DFT results

ordered Ga0.2Al0.8Sb (Imm2), (0 1 0)-oriented surface, GaSb-terminated, with AlSb beneath and, on the other side, AlSb-terminated, with AlSb, AlSb and AlSb beneath | r2SCAN+rVV10 | surface energy averaged over both terminations: 0.72 J/m2 | surface LUMO depth below the bulk conduction band minimum: 0.49 eV | average isotropic surface stress (positive = tensile): 0.5 N/m
Ba3Bi4O12 (Im-3m), (1 1 0)-oriented surface, terminated by half a layer of O, with O beneath and, on the other side, terminated by half a layer of O, with BaBi2O2 beneath | r²SCAN | surface energy averaged over both terminations: 1.02 J/m2 | average isotropic surface stress (positive = tensile): 0.5 N/m
CrWN2 (Amm2), (1 0 0)-oriented surface, terminated by half a layer of N, with W beneath and, on the other side, terminated by half a layer of N, with Cr beneath | r²SCAN | surface energy averaged over both terminations: 2.74 J/m2 | average isotropic surface stress (positive = tensile): 3.4 N/m
η-carbide-type Ti4Cu2O, (1 1 1)-oriented surface, terminated by 3 Ti, with TiO3 beneath and, on the other side, terminated by 3 Cu, with 3 Ti beneath | r²SCAN | surface energy averaged over both terminations: 2.09 J/m2 | average isotropic surface stress (positive = tensile): 2.3 N/m